DFT results

Ho2Si2O7 (Pnma), at 600 K / r2SCAN / cutoff frequency for 50% of the phonon heat transport: 52 1/cm / cutoff frequency for 90% of the phonon heat transport: 139 1/cm
GeSiS3 (P21/c) / r²SCAN+rVV10 and r²SCAN / centre of the most intense infrared absorption band: 457 1/cm / intensity of the strongest infrared line: 496 km/mol / total infrared absorption intensity: 2197 km/mol / highest polar longitudinal optical phonon frequency: 626 1/cm
MgV1.75Al0.25O4 (I41/a), random alloy / HSE06 / theoretical energy gap: 2.75 eV
amorphous Ge40Te53S7 / r²SCAN+rVV10 (remark: a learned potential made the glass; this method failed its lab check; its conductivities tend to be low) / Allen–Feldman thermal conductivity κ$_{AF}$ at T = 600 K: 0.155 W/m·K
Bi(01$\bar{1}$2)/single-layer WSSe (Se side down) junction / r²SCAN+rVV10 / unrelaxed work of separation W$_{sep}$: 0.336 J m-2 / contact work function: 4.207 eV / E$_{vac}$(with sheet) − E$_{vac}$(without sheet): 0.726 eV
TaNb$_{12}$Pd$_3$ intermetallic (No. 47) / r2SCAN / ε$_2$ at 0.5 eV excluding the intraband (Drude) term: 128 / ε$_2$ at 0.75 eV excluding the intraband (Drude) term: 91 / ε$_2$ at 1 eV excluding the intraband (Drude) term: 76 / ε$_2$ at 1.25 eV excluding the intraband (Drude) term: 58 / ε$_2$ at 1.5 eV excluding the intraband (Drude) term: 45 / ε$_2$ at 2 eV excluding the intraband (Drude) term: 34
β-HfNBr, holes / r²SCAN+SOC / S at carrier concentration 1e+18 cm⁻³ and T = 300 K: 519 μV K⁻¹ / S at carrier concentration 1e+19 cm⁻³ and T = 300 K: 323 μV K⁻¹ / S at carrier concentration 1e+20 cm⁻³ and T = 300 K: 140 μV K⁻¹ / S at carrier concentration 1e+21 cm⁻³ and T = 300 K: 35 μV K⁻¹
Ni$_3$V(PO$_4$)$_4$ (No. 6) / r²SCAN+U / number of 2p electrons per oxygen atom in filled states: 5.0 / oxygen 2p band centre (filled states only, Fermi level at zero): -3.85 eV